Task: estimate the r2SCAN result for As2 Gd2 O2 V1 Zn1 [#115].
Answer: V atomic magnetic moment μ(V) 2.24 μ_B

Q: What does r²SCAN+rVV10 give for Cl6 Cs2 K1 Np1 [#166]?
A: The Np atomic magnetic moment μ(Np) is 3.66 μ_B.

Task: estimate the r2SCAN result for Ni8 Pt1 Rh6 [#2].
Answer: Pt atomic magnetic moment μ(Pt) 0.40 μ_B

Task: estimate the r²SCAN+U result for La1 Mn2 O6 Sr1 [#121].
Answer: Mn atomic magnetic moment μ(Mn) 3.11 μ_B

Q: What does r2SCAN give for Ir1 Mg2 O8 Rh1 [#65]?
A: The Rh atomic magnetic moment μ(Rh) is 0.73 μ_B and the Ir atomic magnetic moment μ(Ir) is 0.05 μ_B.

Q: What does r2SCAN give for Ni3 Pd3 Se8 [#166]?
A: The Pd atomic magnetic moment μ(Pd) is 0.05 μ_B.

Q: What does r²SCAN+rVV10 give for P1 Sr3 [#166]?
A: The P atomic magnetic moment μ(P) is 0.06 μ_B.

Q: What does r2SCAN give for Ir1 La1 Ni4 [#65]?
A: The La atomic magnetic moment μ(La) is -0.06 μ_B and the Ir atomic magnetic moment μ(Ir) is 0.20 μ_B.

Q: What does r2SCAN give for Cr1 Fe14 Ga1 [#65]?
A: The Cr atomic magnetic moment μ(Cr) is -2.70 μ_B and the Ga atomic magnetic moment μ(Ga) is -0.08 μ_B.

Q: What does r²SCAN+rVV10 give for Ba3 Bi3 Ti1 [#64]?
A: The Ti atomic magnetic moment μ(Ti) is 0.97 μ_B.

Task: estimate the r2SCAN result for F8 K1 Zr2 [#12].
Answer: Zr atomic magnetic moment μ(Zr) 0.24 μ_B

Task: estimate the r2SCAN result for Co4 Ga1 [#87].
Answer: Co atomic magnetic moment μ(Co) 1.78 μ_B and Ga atomic magnetic moment μ(Ga) -0.05 μ_B